Computed values

Crystal  Symmetry  Case  Method  Remark  Valence band maximum below the vacuum level [eV]
In2B2As3Sb  Cm  (010) surface, 7.4 Å film  HSEsol  doubtful: this k-mesh is coarse for a metal  4.96